DFT results

Within AFQMC on the volume (against r2SCAN), α-AlF₃ is found to have an AFQMC volume correction of 3.5 %.